Computed values

| Formula | Space group | Functional | Remark | Result |
|---|---|---|---|---|
| Ag1 Cu4 Sn1 | F-43m, #216 | rMS-RPBEl | - | unit cell volume 340.4 Å³; number of formula units Z 4 |
| EuGe2-type CaSi2 | P-3m1 | PET-OMat-S (machine-learned potential) | - | unit cell volume 64.26 Å³; number of atoms in the cell 3 |
| Hf1 N6 Zr4 | C2/m, #12 | r2SCAN | - | unit cell volume (Z = 2) 281.4 Å³ |
| Au1 Ni2 Zn1 | C2/m, #12 | HSE06 | doubtful: the cell isn't fully relaxed | unit cell volume 109.6 Å³; number of formula units Z 2 |